Calculated properties

crystal; symmetry; theory; result
ZnAu₆Cu₅; P2/m, #10; DFT (r2SCAN); "ε″ (interband, 3 eV) 7.3; ε″ (interband, 5 eV) 4.9"
Al₃Ta₂Hf₂; P6/mmm, #191; DFT (r2SCAN); "ε″ (interband, 0.5 eV) 60; ε″ (interband, 0.75 eV) 56; ε″ (interband, 1 eV) 44; ε″ (interband, 1.25 eV) 39; ε″ (interband, 1.5 eV) 39; ε″ (interband, 2 eV) 29"